{"formula": "RuAl6", "sg": "Cmcm", "xc": "DFT (r2SCAN)", "unscreened plasma energy of free electrons [eV]": 3.36, "least unscreened plasma energy over polarisations [eV]": 1.94, "lowest plasmon [eV]": 18.29, "sunlight absorbed by an opaque piece [%]": 39, "daylight through a 10 nm film [%]": 12, "width of hyperbolic range [eV]": 0.00}